| formula | symmetry | method | result |
|---|---|---|---|
| hexagonal close-packed strontium | - | AM05 | cell volume V 107.8 Å³; number of atoms in the cell 2 |
| BaPbSn2O6 | P4/mmm | r2SCAN+rVV10 | cell volume V 136.6 Å³; number of atoms in the cell 10 |
| GdAgIn | P-62m, #189 | r2SCAN | cell volume V (9 atoms) 212.7 Å³ |
| InGaAsP | R3m | r2SCAN+rVV10 | cell volume V (hexagonal axes) 288.1 Å³; number of formula units Z 3 |